{"compound": "Cr3Fe3SiAs2", "space_group": "No. 189", "method": "r²SCAN", "energy above hull [meV/atom]": 103, "cohesive energy [eV/atom]": 4.05, "states at Fermi level [per eV per atom]": 0.58, "unenhanced Sommerfeld coefficient [mJ/(mol K²)]": 12.33, "density [g/cm³]": 6.99}
{"compound": "Yb2CoH5", "space_group": "No. 107", "method": "r²SCAN", "energy above hull [meV/atom]": 39, "cohesive energy [eV/atom]": 3.12, "states at Fermi level [per eV per atom]": 0.57, "unenhanced Sommerfeld coefficient [mJ/(mol K²)]": 10.64, "density [g/cm³]": 8.32, "formation energy with spin-orbit coupling [eV/atom]": -0.568}
{"compound": "VPd2Cu", "space_group": "P4/mmm", "method": "GGA-PBEsol", "lowest optical phonon at the zone centre (negative if imaginary) [cm⁻¹]": 109.9, "mean linear thermal expansion coefficient at 300 K [10⁻⁶/K]": 10.75, "mean Grüneisen parameter at 300 K": 2.144, "heat capacity at constant pressure at 300 K [J/(mol K)]": 98.44, "entropy at 298.15 K [J/(mol K)]": 131.12}
{"compound": "Pt2InGe2", "space_group": "No. 12", "method": "r²SCAN", "energy above hull [meV/atom]": 109, "cohesive energy [eV/atom]": 4.68, "states at Fermi level [per eV per atom]": 0.23, "unenhanced Sommerfeld coefficient [mJ/(mol K²)]": 2.65, "density [g/cm³]": 11.64, "formation energy with spin-orbit coupling [eV/atom]": -0.348}
{"compound": "Pb2SrS3", "space_group": "No. 164", "method": "PET-OMAD-S (machine-learned potential)", "entropy at 298.15 K [J/(mol K)]": 255.12}
{"compound": "Cs3YTh2Te6", "space_group": "No. 12", "method": "r2SCAN+rVV10", "energy above hull [meV/atom]": 22, "cohesive energy [eV/atom]": 4.35, "states at Fermi level [per eV per atom]": 0.53, "unenhanced Sommerfeld coefficient [mJ/(mol K²)]": 15.1, "density [g/cm³]": 6.04, "formation energy with spin-orbit coupling [eV/atom]": -1.477}
{"compound": "LaZnSnH", "space_group": "No. 129", "method": "r²SCAN", "energy above hull [meV/atom]": 0.0, "cohesive energy [eV/atom]": 3.41, "states at Fermi level [per eV per atom]": 0.08, "unenhanced Sommerfeld coefficient [mJ/(mol K²)]": 0.80, "density [g/cm³]": 6.94, "formation energy with spin-orbit coupling [eV/atom]": -0.660}
{"compound": "La2Pd3CuZn4", "space_group": "No. 115", "method": "r²SCAN", "energy above hull [meV/atom]": 43, "cohesive energy [eV/atom]": 3.56, "states at Fermi level [per eV per atom]": 0.54, "unenhanced Sommerfeld coefficient [mJ/(mol K²)]": 12.8, "density [g/cm³]": 8.00}
{"compound": "a-SnO2–Ga2O3–ZnO (63.4 mol% SnO2, 24.2 mol% Ga2O3, 12.4 mol% ZnO)", "method": "r2SCAN+rVV10", "remark": "a learned potential made the glass", "vibrational entropy at 300 K [k_B per atom]": 2.35, "zero-point energy [meV/atom]": 69.1}
{"compound": "ordered La3SbSe1.5S0.5", "space_group": "No. 12", "method": "r2SCAN+rVV10", "energy above hull [meV/atom]": 26, "cohesive energy [eV/atom]": 5.55, "states at Fermi level [per eV per atom]": 0.42, "unenhanced Sommerfeld coefficient [mJ/(mol K²)]": 6.00, "density [g/cm³]": 6.24, "formation energy with spin-orbit coupling [eV/atom]": -2.035}
{"compound": "Ni3Cr2Sb(PO4)6", "space_group": "No. 146", "method": "r2SCAN+U", "energy above hull [meV/atom]": 120, "states at Fermi level [per eV per atom]": 0.20, "unenhanced Sommerfeld coefficient [mJ/(mol K²)]": 16.9, "density [g/cm³]": 3.81, "formation energy with spin-orbit coupling [eV/atom]": -2.064}
{"compound": "Lu3Ru2In", "space_group": "No. 123", "method": "PBEsol+DMFT", "electronic heat capacity coefficient γ [mJ/(mol K²)]": 8.274}
{"compound": "Y7Co2Te2", "space_group": "No. 44", "method": "PBEsol+DMFT", "electronic heat capacity coefficient γ [mJ/(mol K²)]": 26.81}
{"compound": "Y6FeAs2", "space_group": "No. 26", "method": "r²SCAN", "energy above hull [meV/atom]": 106, "cohesive energy [eV/atom]": 4.61, "states at Fermi level [per eV per atom]": 0.48, "unenhanced Sommerfeld coefficient [mJ/(mol K²)]": 10.08, "density [g/cm³]": 5.41}
{"compound": "Y3Si5", "space_group": "No. 43", "method": "r²SCAN", "energy above hull [meV/atom]": 7, "cohesive energy [eV/atom]": 5.18, "states at Fermi level [per eV per atom]": 0.39, "unenhanced Sommerfeld coefficient [mJ/(mol K²)]": 7.36, "density [g/cm³]": 4.19}
{"compound": "CaMg2Sb2", "space_group": "No. 164", "system": "at 8 GPa", "method": "GGA-PBEsol", "entropy at 298.15 K [J/(mol K)]": 159.90}